First-principles data

DFT (r2SCAN) run on GeBr2 (space group #164) finished: volume of the conventional unit cell = 92.37 Å³, number of atoms in the cell = 3, volume per atom = 30.79 Å³
DFT (r2SCAN) run on In2GaAlP4 (space group #115) finished: volume of the conventional unit cell = 183.5 Å³, number of formula units Z = 1
DFT (PBE) run on CuWO4 (space group #2) finished: conventional cell volume (12 atoms) = 142.4 Å³
HSE06+D3 run on SbPoI (space group P3m1) finished: unit-cell volume = 103.5 Å³, number of formula units Z = 1, volume per atom = 34.49 Å³